Calculated properties

compound	space group	method	result
intermetallic Ca2RhPtSn4	Amm2, #38	DFT (r2SCAN)	unit cell volume (Z = 2) 361.9 Å³; volume per atom 22.62 Å³
Sc2NiIn8	P4/mmm	DFT-PBEsol	unit cell volume (11 atoms) 233.1 Å³
palladium selenide Pd43Se6	Cmm2, #35	r2SCAN+rVV10	unit cell volume 1597 Å³; number of formula units Z 2
Mg2ZnO3	Cmmm	r2SCAN+rVV10	unit cell volume (24 atoms) 225.1 Å³
cesium potassium hydride CsKH2	R3m, #160	DFT-PBEsol	unit cell volume (hexagonal axes) 308.3 Å³; number of formula units Z 3
intermetallic LaZn2InAl	I-4m2, #119	DFT (r2SCAN)	unit cell volume 211.4 Å³; number of formula units Z 2
sodium pentafluorotellurate(IV)	Pnma, #62	r2SCAN+rVV10	unit cell volume (Z = 4) 410.8 Å³; volume per atom 14.67 Å³
CsCdBiBr6	P-31c	DFT-PBEsol	unit cell volume (18 atoms) 729.8 Å³
B2 CoGa	Pm-3m	BLYP	unit cell volume (2 atoms) 25.02 Å³; volume per atom 12.51 Å³
SrHfP2O8	P-3	BLYP	unit cell volume 178.0 Å³; number of formula units Z 1
PbTe	P63/mmc	r2SCAN+rVV10	unit cell volume (Z = 2) 137.6 Å³
intermetallic YScGa2	Amm2, #38	MS-B86bl	unit cell volume 177.8 Å³; number of atoms in the cell 8
Pb2AlNbO6	Fm-3m	MS0	unit cell volume (Z = 4) 482.7 Å³
scheelite lutetium orthovanadate	-	r2SCAN+U	unit cell volume 271.7 Å³; number of formula units Z 4
La3GeN	P4/mmm	DFT (r2SCAN)	unit cell volume (5 atoms) 123.4 Å³
tantalum ruthenium silicide TaRu3Si2	P4/mmm, #123	DFT (r2SCAN)	unit cell volume 80.54 Å³; number of atoms in the cell 6; volume per atom 13.42 Å³